DFT results

compound & space group & functional & result \\
\hline
trigonal CuNi$_{2}$ & P$\bar{3}$m1 & SevenNet-l3i5 (machine-learned potential) & cell volume 33.34 Å³; number of formula units Z 1 \\
cubic SrPo & Fm$\bar{3}$m & r²SCAN+rVV10 & conventional cell volume (8 atoms) 316.0 Å³ \\
LaMn2SnBi2 & P4/nmm & r²SCAN+rVV10 & cell volume V 303.2 Å³; number of formula units Z 2 \\
α-MoSi$_{2}$ & I4/mmm & r2SCAN & volume of the conventional unit cell 80.16 Å³; number of atoms in the cell 6; volume per atom 13.36 Å³ \\
triclinic C$_{10}$H$_{8}$N$_{4}$O$_{2}$ & P$\bar{1}$ & r²SCAN+rVV10 & conventional cell volume 469.4 Å³; number of formula units Z 2; volume per atom 9.780 Å³ \\
tetragonal InRh$_{5}$Ta$_{4}$ & P4/mmm & r2SCAN & unit cell volume (Z = 1) 157.9 Å³; volume per atom 15.79 Å³ \\
orthorhombic Mg$_{2}$Tm$_{5}$S$_{8}$ & Immm & r2SCAN & unit cell volume (30 atoms) 617.4 Å³ \\
cubic Ta$_{26}$CaC$_{27}$ & Fm$\bar{3}$m & r2SCAN & unit cell volume 2419 Å³; number of atoms in the cell 216; volume per atom 11.20 Å³ \\